First-principles data

hybrid DFT (HSE06) gives Hg₂MoO₄ [P2₁/c] a computed E_g (monolayer) of 3.90 eV.
DFT (r2SCAN) gives CaInGa [P6₃mc] a zz component of the Ca electric-field-gradient tensor in its principal axis system of 0.13 ×10²¹ V/m², an EFG asymmetry parameter η at the Ca site of 0.00, a magnitude of the Ca quadrupole coupling constant of 0.131 MHz, a Ca NQR frequency ν_NQR (highest line) of 0.028 MHz, a zz component of the In electric-field-gradient tensor in its principal axis system of 6.09 ×10²¹ V/m² and an EFG asymmetry parameter η at the In site of 0.00.
hybrid DFT (HSE06) gives Na_Ti in B2 TiRu (with 12.5% sodium) an average DOS within approximately ±0.4 eV of the Fermi level of 0.316 states/eV per atom.
DFT (PBEsol) predicts that the (100) face of LiO₃ [Imm2] (6.8 Å thin film) has a surface energy γ of 0.30 J m⁻².
r²SCAN+rVV10 predicts that SrGeSe₃ [C2/m] has a hole mass 7° off [101] of 0.60 m_0, a m_h* along b of 1.0 m_0 and a m* of holes at 26° from the c-axis of 1.1 m_0.
DFT (r2SCAN) predicts that Al4As2O9 [Pbam] (at 300 K) has a lattice thermal conductivity of 17 W/mK, an isotopically pure lattice thermal conductivity of 17 W/mK, a phonon thermal conductivity for a grain size of 100 nm of 8.6 W/mK, a phonon thermal diffusivity D_ph of 6.9 mm²/s, an isochoric heat capacity per unit volume of 2.49 MJ/(m³ K) and a heat-capacity-weighted anharmonic linewidth (% of frequency) of 0.80.
DFT (r2SCAN) predicts that rhombohedral LaCuO₃ has an ab-plane hole mass of 0.58 m_0 and an effective hole mass along the crystallographic c axis of 0.68 m_0.
hybrid DFT (HSE06) predicts that RaHfS₃ [Pm3̄m] has a computed lowest direct bandgap of 1.87 eV, a computed band-gap energy (incl. SOC) of 1.45 eV and a computed minimum vertical band gap in the presence of SOC of 1.67 eV.
DFT (r2SCAN) predicts that V₆Si₅ [Ibam] has a stiffness matrix element C44 of 110 GPa, a stiffness matrix element C55 of 142 GPa and a stiffness matrix element C66 of 132 GPa.
r²SCAN0 predicts that perovskite KCoF₃ has a computed lowest direct bandgap of 6.74 eV.
DFT (r2SCAN) predicts that ZrFeSi [P4/nmm] has a zz component of the Si electric-field-gradient tensor in its principal axis system of 0.23 ×10²¹ V/m² and an EFG asymmetry parameter η at the Si site of 0.00.
r²SCAN+DMFT at 600 K with a fixed double counting, paramagnetic gives FeRu [P6̄m2] (double counting: fixed, bands: r2scan, kelvin: 600) a DMFT gap in the paramagnetic phase of 0.0 eV, a maximum persistent local moment μ_loc (one Cartesian component, paramagnetic DMFT) of 0.70 μ_B and a maximum root-mean-square z component of the instantaneous local moment in DMFT of 2.05 μ_B.
DFT (r2SCAN) predicts that La2AgAl [Pmm2] has a density of states at the Fermi level of 0.80 per eV per atom.
DFT (r2SCAN) predicts that Ca₃Ag₈ [C2/m] has a real dielectric function ε_1(633 nm) of -12 and an ε_2 at 633 nm of 8.8.
DFT (PBEsol) predicts that Cs₂PdSe₂ [Immm] has an average volume per atom of 31.2 Å³/atom.
DFT (r2SCAN) predicts that KRuO₄ [I4₁/a] has an incompressibility of 26 GPa.